PrLiO2 (P21/c, no. 14), (001) surface plane, O-terminated, with LiPrO beneath / r2SCAN meta-GGA (remark: 4f levels left out) / computed electronic band gap of the surface: 3.68 eV
Cr2AlC(0001) grown on Ge3N4(10-10) / r2SCAN+rVV10 / smallest cross-interface atomic separation: 1.96 Å / interface dipole (ID): 0.84 eV
amorphous La–Y–O (24.4 at.% La, 15.6 at.% Y and 60 at.% O) / r2SCAN+rVV10 (remark: a learned potential made the glass) / mean Z*_La: 4.02 e / mean Z*_O: -2.59 e / mean Z*_Y: 3.67 e
Cu3SeS (P63mc, no. 186) / r2SCAN meta-GGA / EFG tensor eigenvalue Vzz for Se: -5.91 ×10²¹ V/m² / EFG asymmetry (Se): 0.00 / EFG tensor eigenvalue Vzz for S: 2.17 ×10²¹ V/m² / EFG asymmetry (S): 0.00 / S quadrupolar coupling constant CQ (absolute value): 3.64 MHz / highest S NQR frequency: 1.82 MHz
Au8Ag2Sc (C2/m, no. 12) / r2SCAN meta-GGA / N(EF): 0.28 per eV per atom
MoScSr2O6 (P-1, no. 2) / HSE06 hybrid DFT / computed band gap: 1.30 eV
CrCuF8 (P-1, no. 2) / the RPA on the spins' coupling (on r2SCAN+U's orbitals) / energy of antiparallel relative to parallel spins in the random phase approximation: -52 meV per magnetic atom
Mg3IrO5 (P-421m) / r2SCAN meta-GGA (remark: the magnetic order is undecided) / maximum local magnetic moment: 0.17 μB / magnetic polarization J: 0.00 T / magnitude of the spin polarisation P at the Fermi energy: 2 % / energy by which FM order is favored over the best competing order: 1 meV per magnetic atom